Computed values

Task: estimate the r²SCAN+D4 result for tetragonal Cu2GaBS4 (I-4).
Answer: lowest q = 0 optical phonon frequency ν_opt (minus sign if imaginary) 89.52 cm^-1, average ε∞ 7.515, long-wavelength refractive index n∞ averaged over polarisation directions 2.741 and birefringence (ne − no) -0.013

Q: What does MACE-MPA-0 (machine-learned potential) give for rhombohedral CaAu4P2 (R-3m)?
A: The lowest q = 0 optical phonon frequency ν_opt (minus sign if imaginary) is 24.61 cm^-1.

Task: estimate the PBEsol result for MgLuCu3Ag (R3m) (on the lattice of MgScCu3Ag).
Answer: lowest q = 0 optical phonon frequency ν_opt (minus sign if imaginary) 89.71 cm^-1

Q: What does r²SCAN give for cubic SrLaIr4 (F-43m)?
A: The lowest q = 0 optical phonon frequency ν_opt (minus sign if imaginary) is 56.26 cm^-1.

Task: estimate the r²SCAN+D3(BJ) result for As2Sb2S3Te3 (R-3m).
Answer: lowest q = 0 optical phonon frequency ν_opt (minus sign if imaginary) -146.2 cm^-1

Task: estimate the PET-OMat-S (machine-learned potential) result for rhombohedral Zr3TaC2N2 (R-3m).
Answer: lowest q = 0 optical phonon frequency ν_opt (minus sign if imaginary) 105.9 cm^-1

Q: What does PBEsol+D3 give for triclinic AlPSSe3 (P1)?
A: The lowest q = 0 optical phonon frequency ν_opt (minus sign if imaginary) is 65.31 cm^-1.

Task: estimate the PBEsol result for orthorhombic Ti2V2CN (Imm2).
Answer: lowest q = 0 optical phonon frequency ν_opt (minus sign if imaginary) 213.7 cm^-1, e-ph coupling constant 0.291 and conduction-electron mean free path at 300 K 5.392 nm

Q: What does r²SCAN give for CsKIn2O2 (Cm) (+1.2% shear strain between [001] and [010])?
A: The lowest q = 0 optical phonon frequency ν_opt (minus sign if imaginary) is 54.22 cm^-1.

Q: What does MACE-MPA-0 (machine-learned potential) give for Ba3SrTa2Se9 (P-3m1)?
A: The lowest q = 0 optical phonon frequency ν_opt (minus sign if imaginary) is -53.25 cm^-1.

Q: What does HSE06 give for Zr6WPt (I4/mmm) (at 1.5 GPa)?
A: The lowest q = 0 optical phonon frequency ν_opt (minus sign if imaginary) is 106.2 cm^-1.

Q: What does r²SCAN give for tetragonal AgGaGeO4 (I-4)?
A: The lowest q = 0 optical phonon frequency ν_opt (minus sign if imaginary) is 67.89 cm^-1, the average ε∞ is 3.354 and the long-wavelength refractive index n∞ averaged over polarisation directions is 1.831.